Computed values

With r2SCAN, we obtain for Ac2BiHO in I-4m2 a real part of the dielectric function at 633 nm of 15 and an ε″(633 nm) of 5.0.
Calculations on dhcp Al in P63/mmc with r2SCAN yield a real part of the dielectric function at 633 nm of -62 and an ε″(633 nm) of 22.
With r2SCAN, we obtain for Zr4InGaN2 in P-6m2 a real part of the dielectric function at 633 nm of 5.2 and an ε″(633 nm) of 23.
With r2SCAN, we obtain for Au8Ga2Sn in C2/m a real part of the dielectric function at 633 nm of -16 and an ε″(633 nm) of 18.
With r2SCAN, we obtain for HfRuSi2 in Immm a real part of the dielectric function at 633 nm of 5.5 and an ε″(633 nm) of 15.
Calculations on CePtSn in Pnma with r2SCAN yield a real part of the dielectric function at 633 nm of 3.0 and an ε″(633 nm) of 17.
With r2SCAN, we obtain for SrAuGa3 in I4mm a real part of the dielectric function at 633 nm of -13 and an ε″(633 nm) of 15.